Within r²SCAN, Pt2InSn [P-6m2] is found to have a states at the Fermi level per eV per atom of its element (Pt 5d) of 0.19, a states at the Fermi level per eV per atom of its element (In 5s) of 0.069, a states at the Fermi level per eV per atom of its element (In 5p) of 0.31, a states at the Fermi level per eV per atom of its element (Sn 5s) of 0.068 and a states at the Fermi level per eV per atom of its element (Sn 5p) of 0.43.
Within r²SCAN, Y2AgSi2 [P4/mbm] is found to have a states at the Fermi level per eV per atom of its element (Y 4d) of 0.79, a states at the Fermi level per eV per atom of its element (Ag 4d) of 0.091 and a states at the Fermi level per eV per atom of its element (Si 3p) of 0.23.
Within r²SCAN, the Ni-Cu compound NiCu₃ [I4/mmm] is found to have a states at the Fermi level per eV per atom of its element (Ni 3d) of 0.56 and a states at the Fermi level per eV per atom of its element (Cu 3d) of 0.10.
Within r2SCAN+rVV10, yttrium scandium selenide (Y₂ScSe₄) [Imma] is found to have a states at the Fermi level per eV per atom of its element (Y 4d) of 0.42, a states at the Fermi level per eV per atom of its element (Sc 3d) of 0.85 and a states at the Fermi level per eV per atom of its element (Se 4p) of 0.048.
Within r²SCAN, the Y-Sc-In compound Y₃Sc₂In₃ [Immm] is found to have a states at the Fermi level per eV per atom of its element (Y 4d) of 1.20, a states at the Fermi level per eV per atom of its element (Sc 3d) of 0.85, a states at the Fermi level per eV per atom of its element (In 5s) of 0.009 and a states at the Fermi level per eV per atom of its element (In 5p) of 0.29.
the Ca-Pt-Au compound CaPt₂Au₁₀ [Fmmm] was studied in r²SCAN, where its states at the Fermi level per eV per atom of its element (Ca 3d) equals 0.11, its states at the Fermi level per eV per atom of its element (Pt 5d) equals 0.36 and its states at the Fermi level per eV per atom of its element (Au 5d) equals 0.079.
cerium cobalt gallium germanide (Ce₂CoGa₉Ge₂) [P4/nmm] was studied in r²SCAN, where its states at the Fermi level per eV per atom of its element (Ge 4p) equals 0.17.
BaInGeF [P4/nmm] was studied in r2SCAN+rVV10, where its states at the Fermi level per eV per atom of its element (Ba 5d) equals 0.042, its states at the Fermi level per eV per atom of its element (In 5s) equals 0.076, its states at the Fermi level per eV per atom of its element (In 5p) equals 0.050, its states at the Fermi level per eV per atom of its element (Ge 4s) equals 0.006, its states at the Fermi level per eV per atom of its element (Ge 4p) equals 0.29 and its states at the Fermi level per eV per atom of its element (F 2p) equals 0.003.